With r2SCAN, we obtain for MnFe₂Ir (#123) a modulus of rigidity (G) of 107 GPa, a modulus of elasticity of 270 GPa, a Poisson ratio (ν) of 0.26, a density of 11.6 g/cc, a bulk modulus of 182 GPa and a universal anisotropy index A^U of 1.3.
With r2SCAN+U, we obtain for CaCoP₂O₇ (#2) (at 600 K) a cubic force at classical thermal amplitudes (% of harmonic) of 19, a percentage contribution of four-phonon processes to the scattering of heat-carrying phonons of 24 and a percentage of lattice thermal conductivity from wave-like tunnelling of 51.
With r2SCAN+rVV10, we obtain for Tl₂TeS₃ (#62) a conduction-band density-of-states effective mass of 1.5 m₀, an effective density of states at the conduction band edge at 300 K of 4.8e+19 cm⁻³, an energy separation between the two lowest conduction bands of 0.06 eV, an effective hole mass of 0.73 m₀, a valence band DOS mass of 0.90 m₀ and an effective density of states in the valence band at 300 K of 2.1e+19 cm⁻³.
With r2SCAN, we obtain for Pd₈AlGe₂ (#71) an average volume of palladium atoms by Bader partitioning of 16.6 Å3, an average volume of aluminum atoms by Bader partitioning of 6.8 Å3 and an average volume of germanium atoms by Bader partitioning of 12.8 Å3.
Calculations on Na₂CaPbF₆ (#146) with HSE06 yield a theoretical electronic band gap of 6.17 eV.
With HISS, we obtain for Sr₂Cu (#58) (on the lattice of Sr2Au) a theoretical electronic band gap of 0.00 eV.
Calculations on a substitutional nitrogen impurity at the phosphorus site in sodium monophosphide (#19) (site 4a at 0.11 0.56 0.53) with r2SCAN with HSE06 band edges yield a full width at half maximum of the emission band at 300 K for hole capture at charge -1 of 0.49 eV.
With r2SCAN, we obtain for HfPt₁₂Sn₃ (#123) an unscreened Drude ħω_p of 1.99 eV, a minimum unscreened plasma energy over polarizations of 1.72 eV, a lowest-energy plasmon of 22.70 eV, a percentage of solar radiation absorbed by an opaque slab of 43 %, a light transmittance τ_v of a 10 nm layer of 11 % and a width of the photon-energy range with hyperbolic dispersion of 0.00 eV.